Computed values

HISS predicts that La2ScInN [P4/mmm] has a density of electronic states g(E) within roughly 0.4 eV on either side of the Fermi level of 0.589 states/eV per atom and a highest Γ-point phonon frequency of the simulation cell of 542.1 cm-1.
DFT-HSE06 predicts that the (Hf_Al–Hf_Al) defect complex in alpha-Al₂O₃ [R-3c, No. 167] (remark: some electrons of Hf_Al–Hf_Al(-3) may be the host's own; some electrons of Hf_Al(-2) may be the host's own) has an association energy (energy cost of separating the pair) for Fermi energy at the conduction band edge of 1.82 eV.
DFT-r2SCAN predicts that V12IrSn3 [Pmmm] has a V 3d electron count per atom (filled states) of 4.0, a centre of gravity of the occupied V 3d states with respect to the Fermi energy of -1.56 eV, an Ir 5d electron count per atom (filled states) of 7.8, a centre of gravity of the occupied Ir 5d states with respect to the Fermi energy of -3.79 eV, a Sn 5s electron count per atom (filled states) of 1.3 and a centre of gravity of the occupied Sn 5s states with respect to the Fermi energy of -8.67 eV.
DFT-r2SCAN gives Al₅ZnV₆ [Immm, No. 71] a Bader partial charge averaged over V sites of 0.29 e, a Bader partial charge averaged over Zn sites of -1.01 e and a Bader partial charge averaged over Al sites of -0.14 e.